{"compound": "CaYNi", "space_group": "Cmcm, No. 63", "method": "DFT (r2SCAN)", "magnetic moment [μB per formula unit]": 0.00}